According to r2SCAN, Ru4CuAl5 in P4/mmm has a bulk modulus of 198 GPa.

At the r2SCAN level, LaZnGa in P63/mmc shows a bulk modulus of 66 GPa.